{"formula": "HfCoP(210)", "sg": "Pnma", "xc": "r²SCAN", "remark": "on (210), next to Co and Hf, at a higher saddle than the lowest, with the bond at 1.98 Å", "E_TS for N₂ dissociation in r2SCAN [eV]": 1.310}
{"formula": "Mn₂FeGe₅", "sg": "P-4n2", "xc": "r²SCAN", "volume per atom [A^3/atom]": 14}
{"formula": "SrCu₃SO₃", "sg": "Pm", "xc": "r²SCAN", "density ρ [g cm⁻³]": 4.675, "conventional unit-cell parameter β [degrees]": 112.6, "average bond length from S to its 3 closest atoms [angstrom]": 2.177}
{"formula": "Ba₄CuAuSb₂", "sg": "P4/mmm", "xc": "HSE", "volume per atom [A^3/atom]": 35}